First-principles data

| Compound | Symmetry | System | Theory | Remark | Result |
|---|---|---|---|---|---|
| CuScZrS4 | Imma | - | HSE06 | - | largest principal hole effective mass 0.84 m_e; effective hole mass for density of states calculations 0.93 m_e; valence-band effective DOS at 300 K 2.3e+19 per cm³ |
| Sc2Co3Fe | P63/mmc | - | PBEsol | - | theoretical density 6.774 g/cc; mean NN distance 2.521 Å; unit-cell parameter a 4.862 Å; lattice parameter c 7.726 Å; mean Co-site bond distance (CN = 6) 2.422 Å |
| Na4AuBr2Cl | P2/m | - | PBEsol | - | formation energy per atom -1.26 eV/atom |
| KPb2UBr8 | P2/m | - | r²SCAN+U | - | separation of the two highest valence bands in the VBM spin channel 0.00 eV; absolute energy difference between the majority- and minority-spin VBMs 1.77 eV |
| BaZrSi3O9 | P-6c2 | - | r2SCAN | - | maximum polar LO phonon wavenumber 1100 cm-1 |
| La9InAl2 | P4/mmm | - | r2SCAN | - | mean Bader effective charge Q_B of La 0.55 e; mean Bader effective charge Q_B of In -1.69 e; mean Bader effective charge Q_B of Al -1.61 e |
| NiMn5(PO4)6 | R3 | - | r²SCAN+U | - | μ_0M_s 0.30 T |
| Ba4Ir3TaO12 | R-3m | T = 300 K | r2SCAN | - | lattice thermal conductivity along the a axis 4.3 W/mK; b-axis lattice thermal conductivity 4.3 W/mK; κ_ph ∥ c 5.3 W/mK |
| SrGa2Se4 | Cccm | (011)-oriented surface, outermost layer 2 Se, subsurface Ga, from the bulk band edges | HSE06 | - | surface electron affinity 3.76 eV |
| TiNiAg | I4mm | - | HSE12s | - | B_0 145 GPa |
| Y8GeSi3Se4 | R-3m | - | r2SCAN | - | bare conduction-electron plasma energy E_p 2.06 eV; minimum unscreened plasma energy over polarizations 1.83 eV; lowest plasmon energy 15.48 eV; solar absorptance of an opaque sample 61 %; VLT (10 nm film) 43 %; hyperbolic window width 0.00 eV |
| ZrPtPdIn | F-43m | - | HSE03 | - | softest optical mode frequency at q = 0 (negative if unstable) 60.43 cm-1 |
| ScHf2Cu4Ge4 | Immm | - | r2SCAN | - | avg. Bader vol. (Sc) 11.5 Å3; avg. Bader vol. (Hf) 14.4 Å3; avg. Bader vol. (Cu) 13.3 Å3; avg. Bader vol. (Ge) 19.3 Å3 |
| Ge2SiSe6 | C2/c | - | r²SCAN+SOC | - | bandgap (r2SCAN, SOC included) 1.42 eV |
| NiCo2AsO6 | R3 | - | r²SCAN+U | - | AFM ordering temperature (T_N) 25 K; MFA critical temperature T_c 34 K; paramagnetic Curie temperature θ_p -1.4 K |
| Al6Ge5 | R-3c | substitutional Mo impurity at the Al site, on 1 of 24 sublattice sites | rev-vdW-DF2 | doubtful: it includes the strain energy of another functional's geometry | substitution energy E_sub 2.19 eV |
| SrMg2(AsO4)2 | R-3 | - | r2SCAN | - | shear modulus G 48 GPa; Young's modulus 118 GPa |
| CuAl5 | Pmmm | - | PBEsol | - | volume 15.2 A^3/atom |
| SrAg5In | - | film, in (100) orientation,, approximately 7 Å thick, with Hg on the outermost Ag sites | PBEsol | - | mean NN distance 2.872 Å; distance between the outermost atomic planes 6.643 Å; nearest-neighbor distance between a substituted site and the rest of the film 2.893 Å |
| La6Mg5Sb | Cmmm | - | r2SCAN | - | ε″ (interband, 0.5 eV) 43; ε″ (interband, 0.75 eV) 37; ε″ (interband, 1 eV) 37; ε″ (interband, 1.25 eV) 38; ε″ (interband, 1.5 eV) 30; ε″ (interband, 2 eV) 18 |
| 1L InSe/Ru(11-20) | - | - | r²SCAN+rVV10 | the sheet didn't stay whole | work of separation without relaxation 4.05 J m⁻²; interlayer spacing at the contact 1.62 Å; work function Φ of the contact 4.47 eV; change in E_vac after adding the 2D layer 0.588 eV |
| Cu3Sn(PO4)4 | Pm | (010)-oriented surface, outermost layer 2 O, subsurface Cu2P2O4 | r2SCAN | - | WF 8.12 eV |
| AgNO2 | Imm2 | electrons | HSE06+SOC | - | Seebeck coefficient S at T = 300 K and doping concentration 1e+18 cm⁻³ -648 μV K⁻¹; Seebeck coefficient S at T = 300 K and doping concentration 1e+19 cm⁻³ -451 μV K⁻¹; Seebeck coefficient S at T = 300 K and doping concentration 1e+20 cm⁻³ -258 μV K⁻¹; Seebeck coefficient S at T = 300 K and doping concentration 1e+21 cm⁻³ -95 μV K⁻¹ |
| BaSr19 | P4/mmm | - | r2SCAN | - | NN Sr–Sr separation 4.32 Å; NN Ba–Sr separation 4.33 Å |
| MnRu3 | Pmmn | -2.4% equibiaxial strain in (001) | r2SCAN | - | calculated band gap E_g 0.00 eV |
| scheelite-type CaMoO4 | I41/a | substitutional Mn impurity at the Mo site | DD-RSH-CAM | further charges may be stable | zero-phonon energy for electron capture at a centre of charge 0 4.77 eV; lattice reorganization energy λ (e⁻ capture, initial q = 0) 1.09 eV; avg. phonon energy (e⁻ capture at q = 0) 79 meV; HR factor S, lower limit (e⁻ capture, charge state 0) 13.7; classical NMP barrier (e⁻ capture, initial charge state 0) 3.12 eV; emission maximum assuming radiative electron capture by a center of charge 0 3.68 eV |
| EuNi2V2O8 | R-3 | - | r²SCAN+U | - | absolute value of the nuclear quadrupole coupling constant of nickel 1.11 MHz; highest nuclear quadrupole resonance frequency of nickel 0.556 MHz; V_zz at the V nucleus -0.054 ×10²¹ V/m²; asymmetry parameter η of the V EFG tensor 0.02; absolute value of the nuclear quadrupole coupling constant of vanadium 0.067 MHz; highest nuclear quadrupole resonance frequency of vanadium 0.014 MHz |
| LiCr4Se5 | I4/m | - | PBEsol+DMFT at 600 K with a fixed double counting | - | minimum of the magnetic-ion character at the VBM and at the CBM (DMFT, 0 if gapless or if the gap is set by a wide band) 0.00 %; DMFT average long-lived local moment per Cr atom 3.85 Bohr magnetons |
| Al2SbP | P-4m2 | T = 600 K | r²SCAN+rVV10 | - | heat-carrier mean free path (median) 110 nm; median v_g of heat-carrying phonons 2.8 km/s; median relaxation time τ of the heat carriers 41 ps |
| AgCdCl4 | P21/c | - | r²SCAN+rVV10 shifted to the HSE06 gap | - | static index of refraction (electronic only) 2.18; optical dielectric constant 4.77; index of refraction at 589 nm 1.88; optical anisotropy Δn in the long-wavelength limit 0.177; birefringence value (Δn) at λ = 589 nm 1.075; direct absorption onset at α = 1 μm⁻¹ 1.56 eV |
| Be2TeSe | I-42d | substitutional N impurity at the Se site | HSE06 | - | trap level E_t − E_v (−1/0) 0.10 eV; trap depth E_c − E_t (−1/0) 2.86 eV |
| K2CaZr(C2O4)4·8H2O | I-4 | - | HSE06 | - | optical dielectric constant 2.33; RI 1.53; birefringence 0.001; optical reflectivity at photon energies below E_g 0.044; electronic polarizability α_e 40.5 Å³ per formula unit |